First-principles data

BaGeV2O8 [P-3] by r2SCAN meta-GGA => rms displacement of O along c at 298 K 0.107 Å, r.m.s. amplitude of thermal vibration of O transverse to the c-axis at T = 298 K 0.106 Å
La4O4SeS2 [Amm2] by r2SCAN meta-GGA => r.m.s. amplitude of vibration of lanthanum parallel to the a axis at 298 K 0.078 Å, u_rms(La) along b at 298 K 0.070 Å, rms displacement of La along c at 298 K 0.080 Å, r.m.s. amplitude of vibration of oxygen parallel to the a axis at 298 K 0.085 Å, u_rms(O) along b at 298 K 0.079 Å, rms displacement of O along c at 298 K 0.097 Å
orthorhombic-I zirconia [Pbca] by r2SCAN meta-GGA => r.m.s. amplitude of vibration of zirconium parallel to the a axis at 298 K 0.053 Å, u_rms(Zr) along b at 298 K 0.055 Å, rms displacement of Zr along c at 298 K 0.055 Å, r.m.s. amplitude of vibration of oxygen parallel to the a axis at 298 K 0.075 Å, u_rms(O) along b at 298 K 0.074 Å, rms displacement of O along c at 298 K 0.069 Å
CsGdCdTe3 [Cmcm] by r2SCAN+rVV10 => r.m.s. amplitude of vibration of cadmium parallel to the a axis at 298 K 0.128 Å, u_rms(Cd) along b at 298 K 0.154 Å, rms displacement of Cd along c at 298 K 0.118 Å, r.m.s. amplitude of vibration of tellurium parallel to the a axis at 298 K 0.115 Å, u_rms(Te) along b at 298 K 0.127 Å, rms displacement of Te along c at 298 K 0.116 Å
Ba2Lu2O5 [Ima2] by r2SCAN meta-GGA => r.m.s. amplitude of vibration of oxygen parallel to the a axis at 298 K 0.098 Å, u_rms(O) along b at 298 K 0.096 Å, rms displacement of O along c at 298 K 0.112 Å
Cs2CaThTe4 [P2/m] by r2SCAN+rVV10 => r.m.s. amplitude of vibration of cesium parallel to the a axis at 298 K 0.163 Å, u_rms(Cs) along b at 298 K 0.159 Å, rms displacement of Cs along c at 298 K 0.135 Å, r.m.s. amplitude of vibration of calcium parallel to the a axis at 298 K 0.114 Å, u_rms(Ca) along b at 298 K 0.121 Å, rms displacement of Ca along c at 298 K 0.129 Å
BaSr4Au2O8 [I4/mmm] by r2SCAN meta-GGA => rms displacement of Ba along c at 298 K 0.101 Å, r.m.s. amplitude of thermal vibration of Ba transverse to the c-axis at T = 298 K 0.083 Å, rms displacement of Sr along c at 298 K 0.088 Å, r.m.s. amplitude of thermal vibration of Sr transverse to the c-axis at T = 298 K 0.097 Å, rms displacement of Au along c at 298 K 0.074 Å, r.m.s. amplitude of thermal vibration of Au transverse to the c-axis at T = 298 K 0.070 Å
MgZnNI [Pnma] by r2SCAN meta-GGA => r.m.s. amplitude of vibration of nitrogen parallel to the a axis at 298 K 0.094 Å, u_rms(N) along b at 298 K 0.086 Å, rms displacement of N along c at 298 K 0.093 Å, r.m.s. amplitude of vibration of iodine parallel to the a axis at 298 K 0.120 Å, u_rms(I) along b at 298 K 0.107 Å, rms displacement of I along c at 298 K 0.120 Å
Ge2SiAs3 [C2/m] by r2SCAN+rVV10 => r.m.s. amplitude of vibration of arsenic parallel to the a axis at 298 K 0.117 Å, u_rms(As) along b at 298 K 0.096 Å, rms displacement of As along c at 298 K 0.108 Å
Zn3Ga2Se6 [R3] by r2SCAN meta-GGA => rms displacement of Zn along c at 298 K 0.119 Å, r.m.s. amplitude of thermal vibration of Zn transverse to the c-axis at T = 298 K 0.115 Å, rms displacement of Ga along c at 298 K 0.102 Å, r.m.s. amplitude of thermal vibration of Ga transverse to the c-axis at T = 298 K 0.105 Å, rms displacement of Se along c at 298 K 0.101 Å, r.m.s. amplitude of thermal vibration of Se transverse to the c-axis at T = 298 K 0.102 Å
NiSnTeO6 [P-31c] by r2SCAN+U => rms displacement of O along c at 298 K 0.073 Å, r.m.s. amplitude of thermal vibration of O transverse to the c-axis at T = 298 K 0.067 Å
Cu7Ag [P4/mmm] by r2SCAN meta-GGA => rms displacement of Cu along c at 298 K 0.086 Å, r.m.s. amplitude of thermal vibration of Cu transverse to the c-axis at T = 298 K 0.085 Å, rms displacement of Ag along c at 298 K 0.080 Å, r.m.s. amplitude of thermal vibration of Ag transverse to the c-axis at T = 298 K 0.079 Å
Sr2PtSnO6 [P2_1/c] by r2SCAN meta-GGA => r.m.s. amplitude of vibration of strontium parallel to the a axis at 298 K 0.080 Å, u_rms(Sr) along b at 298 K 0.083 Å, rms displacement of Sr along c at 298 K 0.080 Å, r.m.s. amplitude of vibration of platinum parallel to the a axis at 298 K 0.050 Å, u_rms(Pt) along b at 298 K 0.050 Å, rms displacement of Pt along c at 298 K 0.050 Å
potassium hexahydroxoplumbate(IV) [R-3] by r2SCAN meta-GGA => rms displacement of H along c at 298 K 0.168 Å, r.m.s. amplitude of thermal vibration of H transverse to the c-axis at T = 298 K 0.168 Å
ZrNi2P2 [I4/mmm] by r2SCAN meta-GGA => rms displacement of Zr along c at 298 K 0.071 Å, r.m.s. amplitude of thermal vibration of Zr transverse to the c-axis at T = 298 K 0.087 Å, rms displacement of Ni along c at 298 K 0.103 Å, r.m.s. amplitude of thermal vibration of Ni transverse to the c-axis at T = 298 K 0.073 Å, rms displacement of P along c at 298 K 0.071 Å, r.m.s. amplitude of thermal vibration of P transverse to the c-axis at T = 298 K 0.074 Å
Cs4Mg3H10 [Cmce] by r2SCAN meta-GGA => r.m.s. amplitude of vibration of cesium parallel to the a axis at 298 K 0.134 Å, u_rms(Cs) along b at 298 K 0.142 Å, rms displacement of Cs along c at 298 K 0.154 Å, r.m.s. amplitude of vibration of magnesium parallel to the a axis at 298 K 0.120 Å, u_rms(Mg) along b at 298 K 0.117 Å, rms displacement of Mg along c at 298 K 0.112 Å
Nd3Si2O8Cl [Pnma] by r2SCAN meta-GGA => r.m.s. amplitude of vibration of oxygen parallel to the a axis at 298 K 0.086 Å, u_rms(O) along b at 298 K 0.091 Å, rms displacement of O along c at 298 K 0.080 Å, r.m.s. amplitude of vibration of chlorine parallel to the a axis at 298 K 0.145 Å, u_rms(Cl) along b at 298 K 0.084 Å, rms displacement of Cl along c at 298 K 0.111 Å
Ba4FeTi2O10 [Cmce] by r2SCAN+U => r.m.s. amplitude of vibration of barium parallel to the a axis at 298 K 0.081 Å, u_rms(Ba) along b at 298 K 0.079 Å, rms displacement of Ba along c at 298 K 0.100 Å, r.m.s. amplitude of vibration of iron parallel to the a axis at 298 K 0.062 Å, u_rms(Fe) along b at 298 K 0.068 Å, rms displacement of Fe along c at 298 K 0.065 Å
Si2Te3 [P-31m] by r2SCAN+rVV10 => rms displacement of Si along c at 298 K 0.147 Å, r.m.s. amplitude of thermal vibration of Si transverse to the c-axis at T = 298 K 0.107 Å, rms displacement of Te along c at 298 K 0.134 Å, r.m.s. amplitude of thermal vibration of Te transverse to the c-axis at T = 298 K 0.109 Å
La7Ni3 [P6_3mc] by r2SCAN meta-GGA => rms displacement of La along c at 298 K 0.142 Å, r.m.s. amplitude of thermal vibration of La transverse to the c-axis at T = 298 K 0.151 Å, rms displacement of Ni along c at 298 K 0.168 Å, r.m.s. amplitude of thermal vibration of Ni transverse to the c-axis at T = 298 K 0.152 Å
La5GaSe8 [I-4] by r2SCAN+rVV10 => rms displacement of La along c at 298 K 0.090 Å, r.m.s. amplitude of thermal vibration of La transverse to the c-axis at T = 298 K 0.092 Å, rms displacement of Ga along c at 298 K 0.213 Å, r.m.s. amplitude of thermal vibration of Ga transverse to the c-axis at T = 298 K 0.177 Å, rms displacement of Se along c at 298 K 0.094 Å, r.m.s. amplitude of thermal vibration of Se transverse to the c-axis at T = 298 K 0.099 Å
Sr2YFe3O8 [P4/mmm] by r2SCAN+U => rms displacement of Sr along c at 298 K 0.089 Å, r.m.s. amplitude of thermal vibration of Sr transverse to the c-axis at T = 298 K 0.084 Å, rms displacement of Y along c at 298 K 0.073 Å, r.m.s. amplitude of thermal vibration of Y transverse to the c-axis at T = 298 K 0.064 Å, rms displacement of Fe along c at 298 K 0.070 Å, r.m.s. amplitude of thermal vibration of Fe transverse to the c-axis at T = 298 K 0.061 Å
Ba2Sn3O8 [C2/m] by r2SCAN meta-GGA => r.m.s. amplitude of vibration of oxygen parallel to the a axis at 298 K 0.091 Å, u_rms(O) along b at 298 K 0.088 Å, rms displacement of O along c at 298 K 0.087 Å
BaSrTi2N4 [P4mm] by r2SCAN meta-GGA => rms displacement of Ba along c at 298 K 0.081 Å, r.m.s. amplitude of thermal vibration of Ba transverse to the c-axis at T = 298 K 0.080 Å, rms displacement of Sr along c at 298 K 0.094 Å, r.m.s. amplitude of thermal vibration of Sr transverse to the c-axis at T = 298 K 0.090 Å, rms displacement of Ti along c at 298 K 0.063 Å, r.m.s. amplitude of thermal vibration of Ti transverse to the c-axis at T = 298 K 0.061 Å